CeIP in No. 12 by r2SCAN+rVV10 => cell volume per atom 33 A^3/atom
AsBrSe in No. 186 by rev-vdW-DF2 => elastic stiffness c13 11.92 GPa, elastic stiffness c33 32.90 GPa, elastic stiffness c44 9.96 GPa, ν (Hill average) 0.261
La2BiRhO6 in P21/c by r2SCAN shifted to the HSE06 gap + spin-orbit coupling => refractive index at 589 nm for light polarized nearly perpendicular to the ab plane 2.65, index of refraction at 8° to the a-axis for a wavelength of 589 nm 2.74, refractive index for 589 nm light polarised parallel to the b-axis 2.79
CLu5N4 in No. 87, start: r²SCAN by G₀W₀@r2SCAN => excited-electron lifetime at 2 eV from one-shot GW 8.6 fs, electron IMFP at 2 eV (G0W0) 7.9 nm, G0W0 hole lifetime at 2 eV 3.8 fs, hole IMFP at 2 eV (G0W0) 0.8 nm, electron IMFP at 5 eV (G0W0) 2.6 nm